DFT results

AlIn2Ga2As5 [Cm, No. 8] by PET-OMAD-S (machine-learned potential) -> unit-cell volume 496.8 Å³, number of formula units Z 2
BaMoSbO6 [P-31c, No. 163] by PET-OMat-S (machine-learned potential) -> unit-cell volume (18 atoms) 293.2 Å³
Ba3N2 [R-3c, No. 167] by r2SCAN+rVV10 -> unit-cell volume (hexagonal axes, 30 atoms) 778.8 Å³
CoSn2F6·6H2O [P-1, No. 2] by r2SCAN+U+rVV10 -> unit-cell volume (Z = 1) 285.4 Å³
GaSc3N3As [P3m1, No. 156] by SevenNet-l3i5 (machine-learned potential) (remark: doubtful: it relaxed to a cell whose proportions differ from the given one's by over 8%) -> unit-cell volume (8 atoms) 130.5 Å³, volume per atom 16.31 Å³
Ba2GdSbO6 double perovskite by r2SCAN meta-GGA -> unit-cell volume 612.9 Å³, number of atoms in the cell 40
Tl2TiF6 [P-3m1, No. 164] by r2SCAN meta-GGA -> unit-cell volume 145.2 Å³, number of formula units Z 1
Zn16SiTe15 [I-43m] by r2SCANh -> unit-cell volume (64 atoms) 1791 Å³